DFT results

[r2SCAN meta-GGA] high-pressure cubic F2Pd: F-site Vzz = -11.5 ×10²¹ V/m², asymmetry parameter of the electric field gradient at F = 0.26